First-principles data

[DFT-r2SCAN] Mo4Ru(01-18) surface [No. 166]: surface energy = 3.0 J m-2
[DFT-r2SCAN] La4PtAl [P21/m]: bulk resistivity times mean free path along the axis where the product is largest = 24.4 ×10⁻¹⁶ Ω m²